DFT results

## KNa3Mg4H12 (Im-3)
DFT-r2SCAN results
ionisation energy of a hydrogen-like donor: 34.88 meV
hydrogenic donor radius: 13.8 Å
static dielectric constant for point-charge screening: 15.4

## orthorhombic ZnGeN2
DFT-r2SCAN results
ionisation energy of a hydrogen-like donor: 28.5 meV
hydrogenic donor radius: 25.0 Å
static dielectric constant for point-charge screening: 10.1